Simulation summary

Calculations on ScHf5N5 (C2/m, No. 12) with DFT (r2SCAN) yield an absorption of a small sphere in water (400 to 700 nm) of 24 μm²/μm³ and an absorption of a small sphere in water (700 to 1350 nm) of 5.2 μm²/μm³. With DFT (r2SCAN), we obtain for CaYTl (P63/mmc, No. 194) a bulk modulus of 46 GPa. With r2SCAN+rVV10, we obtain for Y6BiTe5 (C2/m, No. 12) an interband ε2 (3 eV) of 5.8 and an interband ε2 (5 eV) of 9.5. With revTPSS, we obtain for Hf3Pt2Au (P4/mmm, No. 123) (remark: doubtful: it includes the strain energy of another functional's geometry) a formation energy of -0.78 eV/atom. With DFT (r2SCAN), we obtain for BaCu2P4 (Fddd) an interband ε2 (0.5 eV) of 5.9, an interband ε2 (0.75 eV) of 7.7, an interband ε2 (1 eV) of 7.1, an interband ε2 (1.25 eV) of 6.9, an interband ε2 (1.5 eV) of 6.8 and an interband ε2 (2 eV) of 10. With r2SCAN+rVV10, we obtain for the (011) surface of KAlO2 (Pna21) a surface energy of 1.33 J/m2. Calculations on BaCaC2O6 (P21/m) with GW (G0W0@r2SCAN) yield a theoretical widest gap near the Fermi level of 7.687 eV and a theoretical gap between filled and empty levels of 7.687 eV. With r2SCAN shifted to the HSE06 gap, we obtain for Na3ScRh2O6 (C2/m, No. 12) a refractive index at long wavelengths of 2.13, an electronic permittivity of 4.53, a refractive index at 589 nm of 2.20, a birefringence at long wavelengths of 0.217, a birefringence at 589 nm of 0.251 and a Abbe number of 20.